Compound; Symmetry; Functional; Result
MgZrIrAl; F-43m; HSE06; "calculated largest Eg near the Fermi energy 1.437 eV; calculated energy gap between occupied and unoccupied states 1.437 eV"
Sc-Mg-Ti compound Sc₅Mg₄Ti; P4/mmm; r2SCAN; "luminous transmittance T_lum for a 10 nm thin film 32 %; hyperbolic bandwidth 0.00 eV; mean interband ε″ (800–2500 nm) 35"